Computed values

| Formula | Space group | Method | Result |
|---|---|---|---|
| Li₄O₅W | I4/m, no. 87 | r2SCAN | volume of the conventional unit cell (20 atoms) 174.2 Å³ |
| AgAuSb₂Sn₂ | P4̄m2, no. 115 | optB88-vdW | conventional cell volume (6 atoms) 164.3 Å³; volume per atom 27.38 Å³ |
| HfO₁₂Ta₆ | Imm2, no. 44 | r2SCAN | volume of the unit cell (38 atoms) 462.1 Å³ |
| InO₃Sc | Pmn2₁, no. 31 | PBEsol | unit cell volume (Z = 4) 220.1 Å³ |
| Ga₂Ir₃Sr | P6/mmm, no. 191 | LDA | volume of the conventional unit cell 103.2 Å³; number of atoms in the cell 6; volume per atom 17.21 Å³ |
| rock-salt zirconium monoarsenide | - | r2SCAN | volume of the conventional unit cell (Z = 4) 162.7 Å³ |
| Ba₂InO₆Sb | Fm3̄m, no. 225 | r2SCAN | unit cell volume (40 atoms) 570.0 Å³ |
| NZr₂ | I4₁/amd, no. 141 | r²SCAN+rVV10 | conventional cell volume 195.6 Å³; number of atoms in the cell 12 |